DFT results

## monoclinic V2HoCaO6 [P21, #4]
derived from Berry phases for the Born charges (r2SCAN+U) results
largest principal Born effective charge of V: 7.09 e